Calculated properties

Formula  Space group  Theory  Result
HfZr2Pd4As4  Pm, #6  r²SCAN  Vzz at the Hf nucleus -7.56 ×10²¹ V/m²; quadrupole asymmetry parameter for hafnium 0.02; abs(CQ) for Hf 616 MHz; highest Hf NQR frequency 132 MHz
Li2CdGeBr6  R3, #146  r2SCAN+rVV10  Vzz at the Cd nucleus 0.94 ×10²¹ V/m²; quadrupole asymmetry parameter for cadmium 0.00; Vzz at the Ge nucleus 0.41 ×10²¹ V/m²; quadrupole asymmetry parameter for germanium 0.00; abs(CQ) for Ge 1.93 MHz; highest Ge NQR frequency 0.321 MHz
LaNbAsO  P4/nmm, #129  r²SCAN  Vzz at the O nucleus 1.03 ×10²¹ V/m²; quadrupole asymmetry parameter for oxygen 0.00; abs(CQ) for O 0.635 MHz; highest O NQR frequency 0.190 MHz
Dy8CoGa3  P63mc, #186  r²SCAN  Vzz at the Co nucleus 1.85 ×10²¹ V/m²; quadrupole asymmetry parameter for cobalt 0.00; abs(CQ) for Co 18.7 MHz; highest Co NQR frequency 4.02 MHz; Vzz at the Ga nucleus 3.44 ×10²¹ V/m²; quadrupole asymmetry parameter for gallium 0.69
La2Co3  Immm, #71  r²SCAN  Vzz at the La nucleus -12.2 ×10²¹ V/m²; quadrupole asymmetry parameter for lanthanum 0.89; abs(CQ) for La 60.8 MHz; highest La NQR frequency 11.9 MHz
westerveldite (iron arsenide)  -  r²SCAN  Vzz at the Fe nucleus -2.28 ×10²¹ V/m²; quadrupole asymmetry parameter for iron 0.85; Vzz at the As nucleus -6.81 ×10²¹ V/m²; quadrupole asymmetry parameter for arsenic 0.24; abs(CQ) for As 51.2 MHz; highest As NQR frequency 25.9 MHz
TiCuP2  P4/nmm  r²SCAN  Vzz at the Ti nucleus -0.21 ×10²¹ V/m²; quadrupole asymmetry parameter for titanium 0.00; abs(CQ) for Ti 1.24 MHz; highest Ti NQR frequency 0.265 MHz; Vzz at the Cu nucleus 1.04 ×10²¹ V/m²; quadrupole asymmetry parameter for copper 0.00
Hf2ZnSi2  C2/m  r²SCAN  Vzz at the Zn nucleus 3.07 ×10²¹ V/m²; quadrupole asymmetry parameter for zinc 0.42; abs(CQ) for Zn 9.05 MHz; highest Zn NQR frequency 2.63 MHz